{"compound": "AsNaSr", "space_group": "P6̄2m", "method": "rev-vdW-DF2", "unit cell volume [Å³]": 244.2, "number of atoms in the cell": 9}
{"compound": "β-quartz GeO₂", "method": "GGA-PBE", "unit cell volume [Å³]": 151.5, "number of formula units Z": 3, "volume per atom [Å³]": 16.83}
{"compound": "B₈C₄Mo₅Sc₂Ti₂V₃", "space_group": "Amm2", "method": "GGA-PBEsol", "unit cell volume [Å³]": 491.5, "number of atoms in the cell": 48, "volume per atom [Å³]": 10.24}
{"compound": "Zn2InAsN4", "space_group": "Pmn21", "method": "GGA-PBEsol", "unit cell volume (16 atoms) [Å³]": 197.5}
{"compound": "FeB-type HfSi", "space_group": "Pnma", "method": "PET-OMat-S (machine-learned potential)", "unit cell volume [Å³]": 137.4, "number of atoms in the cell": 8}
{"compound": "HfNTi₂", "space_group": "Cmmm", "method": "r²SCAN", "unit cell volume (Z = 2) [Å³]": 118.4}
{"compound": "Pt₃V₂", "space_group": "I4/mmm", "method": "r²SCAN", "unit cell volume [Å³]": 144.1, "number of formula units Z": 2}
{"compound": "CdInLiSe₂Te", "space_group": "P1", "method": "HSE06", "unit cell volume [Å³]": 350.7, "number of atoms in the cell": 12, "volume per atom [Å³]": 29.23}
{"compound": "CrMn₂Ni", "space_group": "P4/mmm", "method": "optPBE-vdW", "remark": "doubtful", "unit cell volume (4 atoms) [Å³]": 48.13, "volume per atom [Å³]": 12.03}
{"compound": "Nb₄ScTa₃", "space_group": "P4/mmm", "method": "GGA-PBEsol", "unit cell volume [Å³]": 144.0, "number of atoms in the cell": 8}
{"compound": "Cu₃PS₄", "space_group": "P4̄3m", "method": "GGA-PBEsol", "unit cell volume [Å³]": 133.9, "number of atoms in the cell": 8}
{"compound": "Zr4SnN2S", "space_group": "P-6m2", "method": "r²SCAN", "unit cell volume (Z = 1) [Å³]": 129.6, "volume per atom [Å³]": 16.20}
{"compound": "Ta4Pd", "space_group": "Fmmm", "method": "EAM (force field)", "remark": "doubtful: it relaxed to a cell whose proportions differ from the given one's by over 8%", "unit cell volume [Å³]": 354.4, "number of atoms in the cell": 20}
{"compound": "CaO₈SrY₄", "space_group": "F4̄3m", "method": "GGA-PBEsol", "unit cell volume [Å³]": 893.3, "number of formula units Z": 4, "volume per atom [Å³]": 15.95}
{"compound": "CaTeF6", "space_group": "C2/m", "method": "GGA-PBEsol", "remark": "doubtful: two programs disagree under PBEsol", "unit cell volume [Å³]": 318.4, "number of atoms in the cell": 16}
{"compound": "Ti4C2PS", "space_group": "P-6m2", "method": "r²SCAN", "unit cell volume (8 atoms) [Å³]": 100.2, "volume per atom [Å³]": 12.52}
{"compound": "CoPt", "space_group": "Pm3̄m", "method": "LAK", "unit cell volume (Z = 1) [Å³]": 29.02, "volume per atom [Å³]": 14.51}
{"compound": "beta-B₄O₇Zn", "method": "MS1", "remark": "doubtful: the cell isn't fully relaxed", "unit cell volume (Z = 4) [Å³]": 366.6}
{"compound": "cubic O₃SrTi", "space_group": "Pm3̄m", "method": "PET-OMAD-S (machine-learned potential)", "unit cell volume (5 atoms) [Å³]": 58.85}
{"compound": "BGaMg₂O₅", "space_group": "P2/m", "method": "r²SCAN", "unit cell volume [Å³]": 171.0, "number of formula units Z": 2, "volume per atom [Å³]": 9.500}
{"compound": "Co₂PdPt", "space_group": "P4/mmm", "method": "EAM (force field)", "unit cell volume [Å³]": 104.1, "number of atoms in the cell": 8}
{"compound": "HfPt₂Se₈Ti", "space_group": "C2", "method": "PET-OMAD-S+D3(BJ) (machine-learned potential)", "unit cell volume [Å³]": 485.4, "number of formula units Z": 2, "volume per atom [Å³]": 20.23}
{"compound": "AuLaS₂", "space_group": "Pmma", "method": "MACE-MPA-0 (machine-learned potential)", "unit cell volume (Z = 2) [Å³]": 201.2}
{"compound": "AgScO2", "space_group": "P4/mmm", "method": "LDA", "unit cell volume [Å³]": 52.46, "number of atoms in the cell": 4}
{"compound": "SZr", "space_group": "I4₁md", "method": "BLYP", "unit cell volume [Å³]": 151.4, "number of atoms in the cell": 8, "volume per atom [Å³]": 18.92}
{"compound": "Ga₄HgSb₄Te", "space_group": "R3m", "method": "GGA-PBEsol", "unit cell volume (hexagonal axes) [Å³]": 888.5, "number of formula units Z": 3, "volume per atom [Å³]": 29.62}
{"compound": "Mo₃Nb₂W", "space_group": "Cmmm", "method": "r2SCAN+D3(BJ)+SOC", "unit cell volume [Å³]": 193.8, "number of atoms in the cell": 12}
{"compound": "Al₈Fe₄Nd", "space_group": "I4/mmm", "method": "r²SCAN", "unit cell volume (Z = 2) [Å³]": 388.7}
{"compound": "CsCl-type YZn", "method": "LDA", "unit cell volume [Å³]": 41.94, "number of atoms in the cell": 2}
{"compound": "Al2BPAs2", "space_group": "P3m1", "method": "SCAN+rVV10", "unit cell volume [Å³]": 113.7, "number of formula units Z": 1}
{"compound": "ZrTa2B6", "space_group": "P6/mmm", "method": "r²SCAN", "unit cell volume [Å³]": 85.14, "number of atoms in the cell": 9}
{"compound": "Cs₂GaLi₃O₄", "space_group": "Ibam", "method": "HSE06", "unit cell volume [Å³]": 596.0, "number of formula units Z": 4}